Computed values

When FeAl (Pm-3m) is calculated with rSCAN, the net spin moment is 0.40 Bohr magnetons per atom. We ran HISS on EuZnSi (P63/mmc) and found that its net spin moment is 2.34 Bohr magnetons per atom. When anti-ThCr2Si2-type Dy2BiO2 (at 2.5 GPa) is calculated with DFT-HSE06, the net spin moment is 2.04 Bohr magnetons per atom. We ran PBEsol+SOC on Ba2CuNiO4 (C2/m) (-2% biaxial strain in the (001) plane) and found that its net spin moment is 0.12 Bohr magnetons per atom.